Task: estimate the OFR2 result for Mn_Fe in ZrFe₄Au (No. 216) (1 out of 16).
Answer: density of electronic states g(E) within roughly 0.4 eV on either side of the Fermi level 0.809 states/eV per atom, DOS spin polarization near EF -40.45 %, total magnetic moment per cell 34.87 μB and largest on-site spin moment 2.919 μB

Task: estimate the r²SCAN result for V_Ta⁰ in ordered TaW₄.₅Mo₀.₅ (No. 139) (24-atom supercell).
Answer: density of electronic states g(E) within roughly 0.4 eV on either side of the Fermi level 0.518 states/eV per atom

Task: estimate the MS-B86bl result for Pd_Ni (site 9 of 9) in Mn₂Fe₂Co₃Ni₉ (No. 25) (Pd doping level: 11.1%).
Answer: density of electronic states g(E) within roughly 0.4 eV on either side of the Fermi level 0.581 states/eV per atom, DOS spin polarization near EF -25.39 %, total magnetic moment per cell 23.65 μB and largest on-site spin moment 3.485 μB

Q: What does HSE06 give for YCu4P2 (P42/mnm)?
A: The density of electronic states g(E) within roughly 0.4 eV on either side of the Fermi level is 0.191 states/eV per atom.

Q: What does HSE06 give for Yᵢ⁰ in Y₂PTe (No. 166) (28-atom supercell)?
A: The density of electronic states g(E) within roughly 0.4 eV on either side of the Fermi level is 0.324 states/eV per atom.

Task: estimate the WC result for La_In⁰ in CaLa₂In (No. 123) (32-atom supercell).
Answer: density of electronic states g(E) within roughly 0.4 eV on either side of the Fermi level 1.232 states/eV per atom

Q: What does rev-vdW-DF2 give for Al_Mg (next to 4 Ir and 10 Mg) in Mg₆Ir₂Ag (No. 164) (1 out of 24)?
A: The density of electronic states g(E) within roughly 0.4 eV on either side of the Fermi level is 0.393 states/eV per atom.

Q: What does GGA-PBEsol give for Ta₃Mn (No. 123)?
A: The density of electronic states g(E) within roughly 0.4 eV on either side of the Fermi level is 0.725 states/eV per atom.